Calculated properties

Crystal & Symmetry & System & Theory & Result \\
\hline
Cs3AsO4 & Pnma & - & r2SCAN meta-GGA & static dielectric constant 8.4 \\
telluropalladinite (Pd9Te4) & - & (001) slab, Te termination above Pd4Te & r2SCAN meta-GGA & work function 4.68 eV \\
BaGe2I6 & R-3m & - & rVV10 & hole mass (harmonic mean over directions) 2.136 m_e; shear modulus (Hill average) 8.22 GPa; Young's modulus (Hill average) 21.26 GPa; elastic constant C11 30.74 GPa; elastic constant C12 11.51 GPa \\
tetragonal Ba2AgScO4 & P4/mmm & - & a thermal average over PBEsol's bands (fitted to HSE06's, with spin-orbit coupling) & electrons' conductivity mass on HSE06's bands 1.338 mₑ \\
orthorhombic dichromium boride & - & - & r2SCAN meta-GGA & states at the Fermi level per eV per atom of its element (Cr 3d) 0.62; states at the Fermi level per eV per atom of its element (B 2p) 0.034 \\
hexagonal potassium ytterbium diselenide & P63/mmc & - & revTPSS & mean electron effective mass 0.51 m_e \\
FePt5Ni6 & Immm & - & EAM (force field) & bulk modulus 204 GPa \\
Rb3La3PuO8 & R-3m & - & r2SCAN meta-GGA & nearest neighbours (Pu–O) 2.26 Å; nearest neighbours (La–O) 2.43 Å; nearest neighbours (Rb–O) 3.00 Å \\